Computed values

crystal; symmetry; system; method; remark; thermopower S with 1e+18 carriers/cm³ at 600 K [μV/K]; thermopower S with 1e+19 carriers/cm³ at 600 K [μV/K]; thermopower S with 1e+20 carriers/cm³ at 600 K [μV/K]; thermopower S with 1e+21 carriers/cm³ at 600 K [μV/K]
AgAuO2; P21/c, No. 14; p-type carriers; r²SCAN + SOC; The undoped crystal's own electrons and holes change the coefficient by 10 μV/K or more up to 10¹⁹ per cm³ at 900 K, and the second set's often at heavier doping and lower temperature too. Those values, of which some even have their sign reversed, hang on the gap, and on giving electrons and holes the same relaxation time. r2SCAN usually makes a gap too narrow. HSE06 gives these bands a gap of 1.85 eV; 663; 474; 287; 148